Mg₅La₂Si₃ (space group No. 99) by r²SCAN+D4 → unit cell volume 225.5 Å³, number of formula units Z 1
RuTaO₄ (space group No. 65) by mBEEF → unit cell volume (Z = 2) 135.4 Å³, volume per atom 11.28 Å³
monoclinic MoTe₂ by vdW-DF3-opt2 → unit cell volume 304.6 Å³, number of atoms in the cell 12
RhGa₂ScO₆ (space group No. 11) by r2SCAN meta-GGA → unit cell volume (Z = 2) 227.6 Å³, volume per atom 11.38 Å³